Sr2MgReO6 (C2/m), (20-1) surface, ending in half a plane of Mg over SrO2
functional: DFT-r2SCAN
sphere-integrated magnetisation of the outermost rhenium atoms: 0.37 Bohr magnetons